## hexagonal Sr2Cu3Al6 in P-62m
r2SCAN results
elastic stiffness constant C11: 114 GPa
elastic stiffness constant C12: 48.9 GPa
elastic stiffness constant C13: 39.4 GPa
elastic stiffness constant C33: 110 GPa
elastic stiffness constant C44: 44.6 GPa